First-principles data

formula, symmetry, system, theory, elastic-constant Debye temperature T_D [K]
HfTiGe2O8, C2/m, on the lattice of HfSnGe2O8, DFT-r2SCAN, 649.8
MgThN2, Pmmn, -, DFT-PBEsol, 360.4
Sr3Se2Te, P-3m1, -, DFT (LDA), 253.4
Fr3K2AgP2, R-3m, -, DFT-PBEsol, 128.7
Ga2Al2NSb3, C2, -, DFT-r2SCAN, 329.4
ordered Cs0.25K0.25Rb0.5MgP, I4mm, -, DFT-PBEsol, 281.3
ordered CuScS1.5Te0.5, C2, -, PET-OMat-S (machine-learned potential), 318.0
Ca2Ru2BC, P4mm, -, DFT-r2SCAN, 328.8
WCo2Zn, P4/mmm, -, HSE12, 458.3
MgAl2Se2S2, C2, -, DFT-HSE06, 309.7
TiCoPtZn, F-43m, at the lattice parameters of TiCoNiZn, GAM, 400.0
ordered In0.25Ga0.75P0.5Sb0.5, Pm, -, SevenNet-l3i5 (machine-learned potential), 244.8
Cu3Al3SiSe8, P-4, -, DFT-PBEsol, 290.1
Ba3Fe2GeO9, P-3m1, -, DFT-PBEsol, 545.7